{"formula": "Ga3O14SbSi2Sr3", "sg": "P321, trigonal", "case": "Ga vacancy (VGa)", "xc": "r2SCAN with HSE06 band edges", "N_unpaired (q = +3)": 0.00, "N_unpaired (q = +2)": 1, "N_unpaired (q = +1)": 2, "N_unpaired (q = -2)": 1, "N_unpaired (q = -3)": 0.00}
{"formula": "B5O12Tm3", "sg": "Pmna, orthorhombic", "case": "substitutional N on the O site (NO), site 4g at 0.25 0.34 0.25", "xc": "r2SCAN with HSE06 band edges", "remark": "further charges may be stable", "N_unpaired (q = 0)": 1, "N_unpaired (q = -1)": 0.00}
{"formula": "Al2CaO6Si", "sg": "Cc, monoclinic", "case": "substitutional Mn on the Al site (MnAl), site 4a at 0.3 0.4 0.97", "xc": "r2SCAN with HSE06 band edges", "remark": "further charges may be stable", "N_unpaired (q = +2)": 2, "N_unpaired (q = +1)": 3, "N_unpaired (q = 0)": 4, "N_unpaired (q = -1)": 5, "N_unpaired (q = -2)": 4}
{"formula": "Ga2MgS2Se2", "sg": "R-3m, rhombohedral", "case": "substitutional N on the Se site (NSe)", "xc": "r2SCAN+rVV10 with HSE06 band edges", "N_unpaired (q = +1)": 0.00, "N_unpaired (q = 0)": 1, "N_unpaired (q = -1)": 0.00}
{"formula": "rhombohedral β-copper(I) thiocyanate", "case": "substitutional F on the S site (FS)", "xc": "r2SCAN with HSE06 band edges", "remark": "further charges may be stable", "N_unpaired (q = 0)": 1, "N_unpaired (q = -1)": 0.00}
{"formula": "Li4UO5", "sg": "I4/m", "case": "Nb on U's site", "xc": "r2SCAN with HSE06 band edges", "N_unpaired (q = +1)": 0.00, "N_unpaired (q = 0)": 1, "N_unpaired (q = -1)": 0.00}